* Rb₃Mn₂Br₄Cl₃ (Immm): r²SCAN+U+rVV10 electron occupation of the 3p subshell per chlorine atom 5.7, occupied Cl 3p band centre relative to the VBM -2.00 eV
* NaMgSbS₃ (P2₁/m): r²SCAN+rVV10 electron DOS effective mass 0.60 mₑ, effective density of states at the conduction band edge at 300 K 1.2e+19 cm^-3, energy separation to the next conduction band 0.08 eV, hole mass 0.74 mₑ, hole DOS mass mdh 1.3 mₑ, effective density of states for holes at T = 300 K 3.8e+19 cm^-3
* AgIn0.75Ga0.25Se2 (I-42d), random alloy: r²SCAN+rVV10 V/N 26.8 Å^3/atom
* Ba₆SbP₂I₃ (C2/m), 121Sb Mössbauer parameters: r²SCAN+rVV10 Sb isomer shift relative to InSb 1.16 mm/s, eQV_zz(Sb) -2.09 mm/s, Vzz at the Sb nucleus 4.76 ×10²¹ V/m², asymmetry parameter η of the Sb EFG tensor 0.04